Simulation summary

Task: estimate the AM05 result for Mn2N [P-31m] (spins 120° order) (remark: doubtful: it includes the strain energy of another functional's geometry).
Answer: energy relative to the ferromagnetically initialized state -10.79 meV per Mn atom